Computed values

Experimentally, ZrMo2 (Fd-3m) has a shear modulus of 66.1 GPa (C15 Laves, polycrystal, corrected for porosity, sample contains 5% Mo, pulse-echo ultrasound). C15 ZrMo2 (Fd-3m) was studied in vdW-DF-cx, where its rigidity modulus μ of the isotropic aggregate equals 59.8 GPa, its E (polycrystalline average) equals 163 GPa, its Poisson's ratio (polycrystalline average) equals 0.365, its C11 equals 271 GPa, its C12 equals 168 GPa and its C13 equals 168 GPa.